Computed values

Sb1 Sn2 Te8 Y3 (C2/m, no. 12) by r2SCAN+rVV10 -> unit cell volume 967.1 Å³, number of formula units Z 2
Co3 Ge3 Zr1 (I4/mmm, no. 139) by DFT-r2SCAN -> unit cell volume 388.4 Å³, number of formula units Z 4, volume per atom 13.87 Å³
C6 Ge1 Si5 (P3m1, no. 156) by GFN1-xTB (tight binding) -> unit cell volume (12 atoms) 137.3 Å³, volume per atom 11.44 Å³
Ge1 Si7 (Pm, no. 6) by DFT-r2SCAN -> unit cell volume (8 atoms) 163.5 Å³
Cd3 Hg1 Se4 (P-43m, no. 215) by DFT-r2SCAN -> unit cell volume 232.2 Å³, number of formula units Z 1, volume per atom 29.02 Å³
Co1 Si2 Y1 (Cmcm, no. 63) by rVV10 -> unit cell volume (16 atoms) 261.1 Å³, volume per atom 16.32 Å³
Ga1 O4 Sr2 (I4/mmm, no. 139) by DFT-r2SCAN -> unit cell volume (14 atoms) 189.8 Å³
Ag4 In1 La1 (Cmmm, no. 65) by HSE03 -> unit cell volume 268.4 Å³, number of atoms in the cell 12